DFT results

- Mg1 Rh4 Y1 in No. 216: HSE06 hybrid DFT density of states within about 0.2 eV of the Fermi level 0.617 states/eV per atom
- P3221 SiO2(01-11) on Pnma GeS(100): r2SCAN+rVV10 shortest distance across 1.82 Å
- BaMg(CO3)2 in R-3c, electrons: HSE06+SOC Seebeck coefficient at 600 K (doping 1e+18 per cm³) -608 μV/K, Seebeck coefficient at 600 K (doping 1e+19 per cm³) -412 μV/K, Seebeck coefficient at 600 K (doping 1e+20 per cm³) -226 μV/K, Seebeck coefficient at 600 K (doping 1e+21 per cm³) -80 μV/K
- AgTeF6 in P-31c: r2SCAN meta-GGA reflectance (450 nm) 1 %, reflectance (550 nm) 9 %, reflectance (633 nm) 33 %, reflectance (650 nm) 30 %